| Crystal | Symmetry | Case | Functional | Remark | Result |
|---|---|---|---|---|---|
| tetragonal Rh5MgLa2B2 | #127 | - | DFT-r2SCAN | - | lanthanum electric field gradient (V_zz) 30.2 ×10²¹ V/m²; quadrupole asymmetry parameter for lanthanum 0.24; La quadrupolar coupling constant C_Q (absolute value) 150 MHz; highest La NQR frequency 32.0 MHz; magnesium electric field gradient (V_zz) 0.39 ×10²¹ V/m²; quadrupole asymmetry parameter for magnesium 0.00 |
| orthorhombic CuPd14Ge | #38 | - | DFT-r2SCAN | - | Fermi-level DOS projected onto Pd 4d orbitals (per eV per Pd atom) 1.20; Fermi-level DOS projected onto Cu 3d orbitals (per eV per Cu atom) 0.22; Fermi-level DOS projected onto Ge 4s orbitals (per eV per Ge atom) 0.11; Fermi-level DOS projected onto Ge 4p orbitals (per eV per Ge atom) 0.24 |
| triclinic C8H9N3O2S2 | #2 | - | r2SCAN+rVV10 shifted to the HSE06 gap | - | lowest photon energy with direct absorption coefficient α_dir ≥ 1 μm⁻¹ 3.66 eV; calculated onset–gap separation (E_onset − E_gap) 0.13 eV; lowest photon energy with direct absorption coefficient α_dir ≥ 10 μm⁻¹ 3.81 eV; optical absorption coefficient for vertical transitions at a wavelength of 589 nm 0.00 per μm; ideal PCE at 0.5 μm absorber thickness (direct transitions only) 0.7 % |
| Ca3C3Se | P-6m2 | - | r2SCAN+SOC | - | spin splitting of the valence band 0.00 meV; spin-orbit-induced spin splitting in the conduction band 0.00 meV |
| Co3Ni | I4/mmm | -1% uniaxial strain along [110] | SevenNet-0 (machine-learned potential) | - | average volume per atom 10.9 A^3/atom |
| diamond-cubic Ge | Fd-3m | P on Ge's site next to P on Ge's site | DFT-HSE06 | - | charge-state transition level (+2/+1) referenced to the VBM 0.23 eV; charge-state transition level (+2/+1) under the CBM 0.52 eV; charge-state transition level (+1/0) referenced to the VBM 0.35 eV; charge-state transition level (+1/0) under the CBM 0.39 eV |
| triclinic DyNaF4 | #1 | - | DFT-r2SCAN | - | theoretical density 6.07 g/cm^3; decomposition energy (negative if stable) -38 meV/atom |
| YLuH2ClI3 | P3m1 | 2 + 2 superlattice | r2SCAN+rVV10 | - | harmonic average of the effective mass of holes over crystal directions 1.408 m_e |
| orthorhombic ordered CdTe0.25Se0.75 | #25 | Bi atom occupying a Te lattice site | r2SCAN+rVV10, against HSE06's band edges | - | acceptor level above the VBM 1.03 eV; defect-related photoluminescence (PL) peak energy 0.02 eV; classical capture barrier 0.00 eV |
| orthorhombic Nb2ZrC3 (010) | #71 | - | RPBE | on (010), N next to Zr, H to C | DFT-RPBE energy of side-by-side NH3 dissociation products 0.26 eV |
| Sb2Te3/ZrNCl van der Waals heterostructure | - | - | r2SCAN+rVV10 with HSE06 band edges | this method failed a lab check: barrier for holes | valence-band edge of ZrNCl above that of Sb2Te3 -2.233 eV |
| La2NiPtO6 | C2/m | - | r2SCAN+U and HSE06 | - | clamped-ion dielectric permittivity ε(∞) 5.38; ionic contribution to the dielectric constant 14.3; index of refraction 2.32; optical birefringence 0.064; sub-gap reflectivity R 0.158; optical polarizability 17.6 Å³ per formula unit |
| TiN(100) [Fm-3m] contact on NaF(100) [Fm-3m] | - | - | r2SCAN+rVV10 with HSE06 band edges | this method failed a lab check: a barrier's change between two metals on one substrate | n-type Schottky barrier 2.19 eV; p-type Schottky barrier 6.64 eV |
| B2 W0.5Mo0.5 (110) | - | terminated by WMo over WMo | DFT-r2SCAN | - | direction-averaged surface stress (tensile positive) 3.8 N/m |
| Fe6GeB2 | Immm | - | r2SCAN+DMFT at 600 K with a fixed double counting | - | magnetic-ion contribution to the states at the poorer edge of the DMFT gap (0 if there is no gap or a wide band sets it) 0.00 % |
| cubic MnVK2H6 | #225 | - | DFT-r2SCAN | - | formation energy -0.23 eV per atom |
| tetragonal SnZrMg2 | #123 | - | DFT-r2SCAN | - | optical reflectivity R at 450 nm 46 %; optical reflectivity R at 550 nm 48 %; optical reflectivity R at 633 nm 51 %; optical reflectivity R at 650 nm 51 % |
| tetragonal SnIn2CuBa | #107 | - | PBEsol+SOC | - | superconducting gap parameter Δ 0.029 meV; superconducting London penetration depth 50 nm; coherence length 3800 nm; renormalized Sommerfeld coefficient γ_0(1 + λ_ep) 6.6 mJ/(K² mol of formula units); density of states at the Fermi level for both spins 0.40 per eV per atom; unscreened plasma frequency 4.7 eV |
| monoclinic C10H10Ag3N3O12S2 | #7 | - | r2SCAN+rVV10 shifted to the HSE06 gap | - | lowest photon energy with direct absorption coefficient α_dir ≥ 1 μm⁻¹ 4.08 eV; calculated onset–gap separation (E_onset − E_gap) 0.14 eV; lowest photon energy with direct absorption coefficient α_dir ≥ 10 μm⁻¹ 4.70 eV; optical absorption coefficient for vertical transitions at a wavelength of 589 nm 0.00 per μm; ideal PCE at 0.5 μm absorber thickness (direct transitions only) 0.0 % |
| monoclinic GaZn3Mg2 | #8 | - | DFT-r2SCAN | - | density of states at the Fermi level 0.26 per eV per atom |
| orthorhombic VRb2Cl3F | #71 | - | DFT-r2SCAN | not the ground state; without LO-TO splitting | maximum zone-center phonon frequency (no LO-TO splitting) 359 cm^-1 |
| orthorhombic Co2Ca2GeC | #71 | - | DFT-r2SCAN | - | formation energy -0.30 eV per atom |
| monoclinic Ag3Cu3Ba4 | #10 | 1/1 SL | DFT-r2SCAN | - | DOS within ~0.4 eV of E_F 0.530 states/eV per atom |
| Ca2Mg3Ir | P63/mmc | - | DFT-r2SCAN | - | interband contribution to ε_2 at 0.5 eV 91; interband contribution to ε_2 at 0.75 eV 62; interband contribution to ε_2 at 1 eV 39; interband contribution to ε_2 at 1.25 eV 29; interband contribution to ε_2 at 1.5 eV 21; interband contribution to ε_2 at 2 eV 14 |